| formula | symmetry | functional | volume [Å³/atom] |
|---|---|---|---|
| Mn2 Mo1 N3 | P63/mmc, No. 194 | DFT (r2SCAN) | 9.7 |
| Cl6 K1 Te1 Tl1 | P312, No. 149 | r2SCAN+rVV10 | 33.2 |